Calculated properties

| Compound | Space group | Method | Cell volume V [Å³] | Number of formula units Z |
|---|---|---|---|---|
| ScAl2GaN4 | Cmmm | SevenNet-l3i5 (machine-learned potential) | 153.6 | 2 |